DFT results

[DFT (r2SCAN)] AcPdGa in P-6m2: 4s-projected electron count per Ga site in the occupied bands = 1.2, barycentre of the filled part of the Ga 4s band referenced to the Fermi energy = -6.34 eV, 4p-projected electron count per Ga site in the occupied bands = 2.1, barycentre of the filled part of the Ga 4p band referenced to the Fermi energy = -2.14 eV
[DFT (r2SCAN)] zinc scandium aluminum sulfide ZnScAlS4 in Imma, no. 74: 3d-projected electron count per Zn site in the occupied bands = 10, barycentre of the filled part of the Zn 3d band referenced to the valence band edge Ev = -6.42 eV, 3d-projected electron count per Sc site in the occupied bands = 1.6, 3p-projected electron count per Al site in the occupied bands = 1.7, 3p-projected electron count per S site in the occupied bands = 4.9, barycentre of the filled part of the S 3p band referenced to the valence band edge Ev = -2.46 eV
[r2SCAN+rVV10] As3Ba4KO in I4/mcm, no. 140: 3p-projected electron count per K site in the occupied bands = 6.0, barycentre of the filled part of the K 3p band referenced to the valence band edge Ev = -14.68 eV, 5p-projected electron count per Ba site in the occupied bands = 5.9, barycentre of the filled part of the Ba 5p band referenced to the valence band edge Ev = -12.96 eV, 4s-projected electron count per As site in the occupied bands = 1.8, barycentre of the filled part of the As 4s band referenced to the valence band edge Ev = -9.22 eV
[DFT (r2SCAN)] yttrium cobalt zinc boride YCo3ZnB in P6/mmm, no. 191: 2p-projected electron count per B site in the occupied bands = 2.7, barycentre of the filled part of the B 2p band referenced to the Fermi energy = -4.09 eV
[DFT (r2SCAN)] actinium mercury fluoride Ac2HgF8 in C2/m, no. 12: 5d-projected electron count per Hg site in the occupied bands = 9.9, barycentre of the filled part of the Hg 5d band referenced to the valence band edge Ev = -3.36 eV, 6d-projected electron count per Ac site in the occupied bands = 0.8, barycentre of the filled part of the Ac 6d band referenced to the valence band edge Ev = -2.51 eV, 5f-projected electron count per Ac site in the occupied bands = 0.4, barycentre of the filled part of the Ac 5f band referenced to the valence band edge Ev = -2.14 eV
[DFT (r2SCAN)] FeRh4Zn2Ga intermetallic in P4/mmm, no. 123: 3d-projected electron count per Fe site in the occupied bands = 6.4, barycentre of the filled part of the Fe 3d band referenced to the Fermi energy = -3.72 eV, 4d-projected electron count per Rh site in the occupied bands = 8.6, barycentre of the filled part of the Rh 4d band referenced to the Fermi energy = -2.39 eV, 3d-projected electron count per Zn site in the occupied bands = 10, barycentre of the filled part of the Zn 3d band referenced to the Fermi energy = -6.98 eV
[DFT (r2SCAN)] ClDyO4W in C2/m, no. 12: 3p-projected electron count per Cl site in the occupied bands = 5.5, barycentre of the filled part of the Cl 3p band referenced to the valence band edge Ev = -1.04 eV
[DFT (r2SCAN)] IrZn15 intermetallic in P-6m2, no. 187: 5d-projected electron count per Ir site in the occupied bands = 8.6, barycentre of the filled part of the Ir 5d band referenced to the Fermi energy = -2.71 eV, 3d-projected electron count per Zn site in the occupied bands = 10, barycentre of the filled part of the Zn 3d band referenced to the Fermi energy = -7.97 eV
[DFT (r2SCAN)] YPdIn2 in Cmcm: 5p-projected electron count per In site in the occupied bands = 2.2, barycentre of the filled part of the In 5p band referenced to the Fermi energy = -2.76 eV
[DFT (r2SCAN)] yttrium silicide Y2Si in Cmcm, no. 63: 4d-projected electron count per Y site in the occupied bands = 2.0, barycentre of the filled part of the Y 4d band referenced to the Fermi energy = -1.70 eV, 3p-projected electron count per Si site in the occupied bands = 3.2, barycentre of the filled part of the Si 3p band referenced to the Fermi energy = -2.21 eV
[DFT (r2SCAN)] cesium scandium tin fluoride CsScSnF6 in P3, no. 143: 5p-projected electron count per Sn site in the occupied bands = 0.8, barycentre of the filled part of the Sn 5p band referenced to the valence band edge Ev = -3.29 eV, 2p-projected electron count per F site in the occupied bands = 5.6, barycentre of the filled part of the F 2p band referenced to the valence band edge Ev = -3.16 eV
[DFT (r2SCAN)] nickel copper arsenide NiCuAs2 in P-3m1, no. 164: 3d-projected electron count per Ni site in the occupied bands = 8.8, barycentre of the filled part of the Ni 3d band referenced to the Fermi energy = -2.59 eV, 3d-projected electron count per Cu site in the occupied bands = 9.7, barycentre of the filled part of the Cu 3d band referenced to the Fermi energy = -3.30 eV, 4s-projected electron count per As site in the occupied bands = 1.8, barycentre of the filled part of the As 4s band referenced to the Fermi energy = -11.35 eV